{"compound": "Hf2ZrIn", "space_group": "P4/mmm", "method": "r2SCAN", "resistivity times mean free path along worst axis [×10⁻¹⁶ Ω m²]": 14.7}